Computed values

With PET-MAD (a learned potential that was trained on r²SCAN), at its own relaxed structure and not DFT's, we obtain for WAl4 in Cm a cell volume (30 atoms) of 477.3 Å³ and a volume per atom of 15.91 Å³.
With DFT (r2SCAN), we obtain for tetragonal Ti4WB2HTe in No. 140 a cell volume V (Z = 4) of 452.2 Å³.
With DFT (r2SCAN), we obtain for tetragonal In4NAs2Sb in No. 82 a cell volume V (Z = 2) of 416.4 Å³.
With DFT (PBEsol), we obtain for monoclinic Mg2SnBeSe4 in No. 12 a conventional cell volume of 327.1 Å³, a number of atoms in the cell of 16 and a volume per atom of 20.45 Å³.
With DFT (PBE), we obtain for rhombohedral KNbO3 a unit cell volume (hexagonal axes) of 200.8 Å³, a number of atoms in the cell of 15 and a volume per atom of 13.39 Å³.
With r²SCANh, we obtain for Mg16InSn15O48 in R3 a volume of the unit cell (hexagonal axes, 240 atoms) of 2690 Å³.
With PBE+D3(BJ), we obtain for hexagonal WMoS2Te2 in No. 187 a unit-cell volume of 122.3 Å³, a number of formula units Z of 1 and a volume per atom of 20.39 Å³.
Calculations on tetragonal Ti3Fe2Ga in No. 123 with DFT (PBEsol) yield a cell volume (6 atoms) of 80.17 Å³.
Calculations on monoclinic Ag2In2Se3Te in No. 5 with DFT (r2SCAN) yield a volume of the conventional unit cell of 472.0 Å³ and a number of atoms in the cell of 16.
With vdW-DF-cx, we obtain for cubic HfNiSi in No. 216 a conventional cell volume (Z = 4) of 190.3 Å³.
With DFT (PBEsol), we obtain for monoclinic Nb2Se5 in No. 15 a volume of the unit cell (Z = 4) of 642.1 Å³ and a volume per atom of 22.93 Å³.
With DFT (r2SCAN), we obtain for monoclinic Pr2NdPmN4 in No. 10 a cell volume V (Z = 1) of 138.4 Å³.
Calculations on tetragonal Ta2VC2Si in No. 107 with r²SCAN+SOC yield a unit-cell volume (Z = 2) of 158.3 Å³ and a volume per atom of 13.19 Å³.
Calculations on Ni2GaSb in Pmn21 with MACE-MPA-0 (machine-learned potential) yield a volume of the conventional unit cell of 124.4 Å³ and a number of atoms in the cell of 8.
Calculations on cubic ordered Mg0.75Zn0.25O in No. 221 with PET-OMat-S (machine-learned potential) yield a cell volume V (8 atoms) of 78.31 Å³ and a volume per atom of 9.789 Å³.
Calculations on BiCuTiO4 in Cmme with r²SCAN+rVV10 yield a unit cell volume (28 atoms) of 382.2 Å³.